{"compound": "Co5MoTi6", "space_group": "Immm, #71", "method": "r2SCAN", "C11 [GPa]": 274, "C12 [GPa]": 94.1, "C13 [GPa]": 110, "C22 [GPa]": 293, "C23 [GPa]": 94.0, "C33 [GPa]": 273}
{"compound": "Al2HfMn", "space_group": "Cmcm, #63", "method": "r2SCAN", "C11 [GPa]": 225, "C12 [GPa]": 41.1, "C13 [GPa]": 103, "C22 [GPa]": 231, "C23 [GPa]": 70.9, "C33 [GPa]": 171}
{"compound": "In2SSe3Zn", "space_group": "P1, #1", "method": "r2SCAN+rVV10", "C24 [GPa]": 2.5, "C25 [GPa]": 0.0, "C26 [GPa]": -2.2, "C34 [GPa]": 2.6, "C35 [GPa]": 2.7, "C36 [GPa]": -0.9}
{"compound": "B4Ta3", "space_group": "Immm, #71", "method": "r2SCAN", "C44 [GPa]": 262, "C55 [GPa]": 210, "C66 [GPa]": 266}
{"compound": "hafnium disulfide", "space_group": "P2_1/m, #11", "method": "r2SCAN", "C46 [GPa]": 16.4}
{"compound": "CoTa5", "space_group": "C2/m, #12", "method": "r2SCAN", "C11 [GPa]": 291, "C12 [GPa]": 173, "C13 [GPa]": 142, "C22 [GPa]": 291, "C23 [GPa]": 144, "C33 [GPa]": 324}
{"compound": "Sr3Zn2Ga4", "space_group": "C2/m", "method": "r2SCAN", "C11 [GPa]": 71.5, "C12 [GPa]": 34.6, "C13 [GPa]": 22.0, "C22 [GPa]": 85.1, "C23 [GPa]": 30.8, "C33 [GPa]": 81.9}
{"compound": "Ba2Ag5Zn5", "space_group": "Amm2", "method": "r2SCAN", "C11 [GPa]": 85.0, "C12 [GPa]": 38.3, "C13 [GPa]": 47.8, "C22 [GPa]": 80.9, "C23 [GPa]": 40.8, "C33 [GPa]": 85.5}